PBEsol run on HfNb2AlC2 (P63/mmc) finished: cell volume V = 163.5 Å³, number of formula units Z = 2
PET-OMat-S (machine-learned potential) run on SnSi3 (Pmmn) finished: volume of the unit cell = 190.3 Å³, number of formula units Z = 2
MACE-MPA-0 (machine-learned potential) run on TaCoCu4 (F-43m) finished: unit-cell volume (24 atoms) = 295.1 Å³
RPBE run on CsRbH2 (R-3m) finished: cell volume V (hexagonal axes, 12 atoms) = 400.9 Å³
r2SCAN+U run on CoVO4 (P43) finished: unit-cell volume = 223.7 Å³, number of atoms in the cell = 24
MACE-MPA-0+D3(BJ) (machine-learned potential) run on Cs2Zn3Zr2S8 (P-1) finished: volume of the conventional unit cell (Z = 1) = 397.2 Å³, volume per atom = 26.48 Å³
r2SCAN run on Zn2OS (I-42d) finished: volume of the conventional unit cell (Z = 4) = 244.3 Å³
PBEsol run on Zn2HfSnN4 (Pc) finished: unit cell volume (Z = 2) = 213.1 Å³, volume per atom = 13.32 Å³
r2SCANh run on PtSe2 (P-3m1) finished: volume of the conventional unit cell = 70.17 Å³, number of atoms in the cell = 3, volume per atom = 23.39 Å³
r2SCAN run on HfZrN2 (R-3m) finished: cell volume (hexagonal axes) = 142.1 Å³, number of formula units Z = 3
r2SCAN run on Mg2P2O7·2H2O (Imm2) finished: conventional cell volume (Z = 2) = 340.7 Å³, volume per atom = 10.02 Å³
r2SCAN+D4 run on Bi2HgS4 (C2/m) finished: unit cell volume (Z = 2) = 359.0 Å³
PBEsol run on V5Se4 (I4/m) finished: cell volume V (18 atoms) = 276.0 Å³, volume per atom = 15.33 Å³
r2SCANh run on Ba3PdHf2O9 (P-3m1) finished: volume of the unit cell = 207.4 Å³, number of formula units Z = 1
HSE06 run on Cs2CdGeS4 (I-4) finished: cell volume (Z = 2) = 498.3 Å³
PBEsol run on Mg3ZnO4 (P-43m) finished: cell volume = 95.07 Å³, number of formula units Z = 1, volume per atom = 11.88 Å³
PBEsol run on CdPbCu4O6 (Pmm2) finished: cell volume V = 152.6 Å³, number of atoms in the cell = 12
HSE06 run on scandium disilicide (Cmcm) finished: cell volume = 199.5 Å³, number of atoms in the cell = 12, volume per atom = 16.63 Å³
PBEsol run on MgTiO3 (Pm-3m) finished: conventional cell volume = 54.96 Å³, number of formula units Z = 1
HSE06 run on In5AsSb4 (R3m) finished: volume of the unit cell (hexagonal axes) = 1013 Å³, number of atoms in the cell = 30
PBEsol run on V2Pd (P4/nmm) finished: unit-cell volume = 81.06 Å³, number of formula units Z = 2
TM run on BaAu3Cu2 (P6/mmm) finished: unit cell volume = 115.9 Å³, number of formula units Z = 1, volume per atom = 19.31 Å³
r2SCAN+U run on CuZnO2 (C2/m) finished: unit cell volume = 79.44 Å³, number of atoms in the cell = 8
r2SCAN run on Tl4BeO2F2 (C2) finished: cell volume = 357.7 Å³, number of atoms in the cell = 18
PET-OMat (a learned potential that was trained on PBE), at its own relaxed structure and not DFT's run on SeO2 (P42/mbc) finished: cell volume V (24 atoms) = 397.0 Å³
HSE06 run on MgCdTe2 (P-4m2) finished: conventional cell volume (4 atoms) = 138.9 Å³
PBEsol run on NbV2SiC4 (P3m1) finished: unit cell volume (Z = 1) = 92.70 Å³
PBE+D3(BJ) run on MoReS2Se2 (Cm) finished: volume of the conventional unit cell (Z = 2) = 219.8 Å³
PBEsol run on Sn3Si2Ge (I-4m2) finished: volume of the unit cell = 327.8 Å³, number of atoms in the cell = 12, volume per atom = 27.32 Å³
revPBE run on perovskite dysprosium orthoferrite finished: volume of the unit cell = 233.4 Å³, number of atoms in the cell = 20, volume per atom = 11.67 Å³
PBEsol run on Ti6CuGa2 (P-62m) finished: cell volume V (Z = 1) = 141.7 Å³
LDA run on SnSi8C (R3m) finished: unit cell volume (hexagonal axes) = 561.6 Å³, number of formula units Z = 3